DFT (PBEsol) gives Fe2Co (space group Fmmm) (remark: another spin order may be lower) a magnetic moment of 6.67 μB/formula unit.

DFT (PBEsol) gives cubic Hf1 Mn4 Ti1 (space group F-43m) a net moment of 2.37 μB/formula unit.